Computed values

Within r²SCAN+rVV10, La3IrSe2 (Fddd) is found to have an E_f of -1.77 eV atom⁻¹. alpha-Sm2S3 (Pnma) was studied in DFT-r2SCAN (remark: 4f levels left out), where its crystal density equals 5.75 g/cm3. Measurements on Sm2S3 (Pnma) find a density of 5.87 g/cm³ (type A).